| Crystal | Space group | System | measured | Functional | Remark | Result |
|---|---|---|---|---|---|---|
| ordered Ba₀.₅Sr₀.₅Mg₂ | F-43m | - | - | MACE-MPA-0 (machine-learned potential) | - | arithmetic mean of the Voigt and Reuss shear moduli 13.73 GPa; VRH-averaged elastic modulus E 34.08 GPa; elastic stiffness coefficient c11 40.24 GPa; elastic stiffness coefficient c12 12.78 GPa; elastic stiffness coefficient c44 13.73 GPa; Voigt-Reuss-Hill Poisson ratio ν_VRH 0.241 |
| Ti₂Se₃ | P-31c | - | - | r2SCAN | - | magnetization M 0.0 μ_B/atom |
| Rh₅YAs₂ | Immm | - | - | r2SCAN | - | small-sphere absorption in water over the 400–700 nm range 14 μm²/μm³; small-sphere absorption in water over the 700–1350 nm range 4.1 μm²/μm³ |
| CoTiO3 | R-3 | - | Néel temperature 38 K (ilmenite), Curie-Weiss temperature -9.2 K | r2SCAN+U | - | antiferromagnetic-to-paramagnetic transition temperature 36 K; mean-field critical temperature 52 K; TCW 28 K; magnon bandwidth 16 meV; maximum spin-wave velocity 1.4 km s⁻¹ |
| hafnium orthosilicate | I4₁/amd | B–Al complex (B_Si–Al_Si) | - | PBE0 | Al_Si–B_Si can rearrange into a lower defect | E_bind (energy cost of separating the pair) for Al_Si¹⁻ + B_Si¹⁺ -> (Al_Si–B_Si)⁰ 0.71 eV; E_bind (energy cost of separating the pair) for Al_Si¹⁻ + B_Si⁰ -> (Al_Si–B_Si)¹⁻ 0.03 eV; E_bind (energy cost of separating the pair) for Al_Si¹⁻ + B_Si¹⁻ -> (Al_Si–B_Si)²⁻ -0.26 eV |
| C4H20B4Cl2N2O6 | P-1 | at 1 GPa | - | r2SCAN+rVV10 | - | cell volume per atom 9 Å³ per atom |
| InNb6Te3Se5 | P-6 | - | - | r2SCAN | - | In 5s contribution to N(EF) in states per eV per In atom 0.028; In 5p contribution to N(EF) in states per eV per In atom 0.42; Nb 4d contribution to N(EF) in states per eV per Nb atom 0.48; Te 5s contribution to N(EF) in states per eV per Te atom 0.016; Te 5p contribution to N(EF) in states per eV per Te atom 0.078; Se 4p contribution to N(EF) in states per eV per Se atom 0.079 |
| SmK₃As₂S₈ | C2/c | - | - | r2SCAN+rVV10 | 4f levels left out | formation energy relative to the convex hull 0.0 meV/atom; volumetric mass density 2.96 g/cm3 |
| CuRh₃Mg₄ | R-3m | - | - | r2SCAN | - | volumetric mass density 6.620 g/cm3; mean nearest-neighbour distance 2.645 Å; lattice constant a 4.373 Å; lattice parameter c 21.33 Å; average distance from the Cu site to its 8 nearest neighbors 2.694 Å |
| cuprous telluride | C2/m | - | - | r2SCAN | - | magnetization M 0.0 μ_B/atom |
| Mg2Cd4S4TeSe | Cm | - | - | WC | doubtful: it includes the strain energy of another functional's geometry | E_form -0.8 eV atom⁻¹ |
| 1T-hafnium disulphide | P-3m1 | Nb incorporated on the Hf sublattice | - | r2SCAN+rVV10 with HSE06 band edges | - | zero-phonon line (ZPL) for hole capture at q = 0 1.06 eV; relaxation energy E_rel (hole capture, initial charge 0) 0.32 eV; average phonon energy ⟨ħω⟩ for hole trapping at a defect of charge 0 34 meV; lower-bound Huang-Rhys factor for capture of a hole by the defect with charge 0 9.3; classical NMP hole-capture barrier (initial charge state 0) 0.43 eV; PL peak position for radiative hole capture by the 0 charge state 0.74 eV |
| CdI2-type hafnium(IV) telluride | - | - | - | LDA | - | lowest q = 0 optical phonon frequency ν_opt (minus sign if imaginary) 106.0 cm^-1 |
| C₂₆H₃₀N₈NiS₄ | P-1 | - | - | r2SCAN+rVV10 | - | formation energy relative to the convex hull 224 meV/atom; E_coh per atom 4.74 eV atom⁻¹; volumetric mass density 1.52 g/cm3 |
| ordered Ga₀.₂Al₀.₈P | I-4 | +0.5% biaxial strain in the (110) plane | - | r2SCAN | - | lowest q = 0 optical phonon frequency ν_opt (minus sign if imaginary) 142.4 cm^-1; ε∞ (isotropic average) 7.714; long-wavelength refractive index n∞ averaged over polarisation directions 2.777 |
| Cd₃NaRbO₄ | Cm | - | - | r2SCAN | - | formation energy relative to the convex hull 7 meV/atom; E_coh per atom 3.10 eV atom⁻¹; volumetric mass density 5.52 g/cm3 |
| boron subarsenide | Cmcm | - | B6As (R-3m): band gap 3.2 eV | HSE06 | - | calculated band gap 3.7 eV |
| orthorhombic lead hafnium oxide | Pbam | - | - | r2SCAN | - | bulk-to-shear modulus ratio 1.71; longitudinal elastic wave velocity (vl) 4.85 km s⁻¹; speed of sound (transverse waves) 2.78 km s⁻¹; Debye velocity 3.09 km s⁻¹; T_Debye 380 K; minimum lattice thermal conductivity 0.99 W/m·K |
| GaAuCaSr | Amm2 | - | - | r2SCAN | - | number of 5d electrons per gold atom in filled states 9.8; Au 5d-band center vs. EF (occupied states) -4.88 eV; number of 4s electrons per gallium atom in filled states 1.7; Ga 4s-band center vs. EF (occupied states) -6.03 eV; number of 4p electrons per gallium atom in filled states 3.0; Ga 4p-band center vs. EF (occupied states) -1.73 eV |
| SrLiNaSiO₄ | I-4 | - | - | r2SCAN | - | CBM effective mass 0.45 mₑ |
| LaPd5 | Cmmm | - | - | r2SCAN | - | real relative permittivity (n² − k²) at 633 nm 1.5; imaginary part of the dielectric constant at a wavelength of 633 nm 21 |
| C₂H₁₃NO₁₂Se₂U | P-1 | - | - | r2SCAN+rVV10 shifted to the HSE06 gap | - | n(0) 1.65; optical permittivity ε_opt 2.74; refractive index at a wavelength of 589 nm 1.67; Δn(λ → ∞) 0.050; Δn(589 nm) 0.048; constringence 48 |
| CaTiTeO6 | P312 | N on O's site | - | r2SCAN with HSE06 band edges | - | zero-phonon line (ZPL) for hole capture at q = -1 2.56 eV; relaxation energy E_rel (hole capture, initial charge -1) 1.17 eV; average phonon energy ⟨ħω⟩ for hole trapping at a defect of charge -1 63 meV; lower-bound Huang-Rhys factor for capture of a hole by the defect with charge -1 18.6; classical NMP hole-capture barrier (initial charge state -1) 0.41 eV; PL peak position for radiative hole capture by the -1 charge state 1.38 eV |
| Sn₂PtPd₅ | I4/mmm | - | - | PBEsol | - | cell volume per atom 16 Å³ per atom |
| Al₃Au₄CaSr₂ | P-4m2 | - | - | r2SCAN | - | abs(CQ) for Ca 2.86 MHz; position of the highest-frequency peak in the calcium NQR spectrum 0.613 MHz |
| GaAg₃Ba₂ | Pmm2 | - | - | MACE-MPA-0 (machine-learned potential) | - | arithmetic mean of the Voigt and Reuss shear moduli 14.55 GPa; VRH-averaged elastic modulus E 37.17 GPa; Voigt-Reuss-Hill Poisson ratio ν_VRH 0.278; speed of sound (longitudinal, polycrystalline) 2.779 km s⁻¹; transverse elastic wave velocity in the polycrystal 1.542 km s⁻¹; Debye temperature ΘD from the average sound velocity 164.2 K |
| Ni5Ga2Te4 | P-3m1 | - | - | r2SCAN+rVV10 | - | EFG Vzz (Ga) 7.20 ×10²¹ V/m²; EFG asymmetry parameter η at the Ga site 0.00; abs(CQ) for Ga 29.8 MHz; position of the highest-frequency peak in the gallium NQR spectrum 14.9 MHz |
| PdGa(100) with a Ti₅Si₄(001) overlayer | - | - | - | r2SCAN+rVV10 | - | W_sep 3.13 J m⁻²; shortest interatomic distance across the interface 2.45 Å; contact potential across the interface -0.54 eV |
| Cu3Au-type Pt₃Zr | - | -1.5% biaxial strain in the (001) plane | - | MACE-MPA-0 (machine-learned potential) | without LO-TO splitting | highest-frequency Γ mode without LO–TO splitting 196 cm^-1 |
| GaGeS | R-3m | p-type carriers | - | HSE06 with spin–orbit coupling | - | Seebeck coefficient at 600 K and a carrier concentration of 1e+18 cm⁻³ 478 uV/K; Seebeck coefficient at 600 K and a carrier concentration of 1e+19 cm⁻³ 284 uV/K; Seebeck coefficient at 600 K and a carrier concentration of 1e+20 cm⁻³ 121 uV/K |
| CaTlLiF₆ | P4₂nm | - | - | r2SCAN shifted to the HSE06 gap | - | photon energy hν at the 1 per micron onset of direct absorption 6.02 eV; calculated absorption edge offset above Eg 0.41 eV; photon energy hν at the 10 per micron onset of direct absorption 6.35 eV; direct optical absorption coefficient α at λ = 589 nm 0.00 per μm; ideal PCE at 0.5 μm absorber thickness (direct transitions only) 0.0 % |
| Nb₄TaS₄(10-2) surface | Pm | - | - | r2SCAN | - | surface formation energy 1.3 J m⁻² |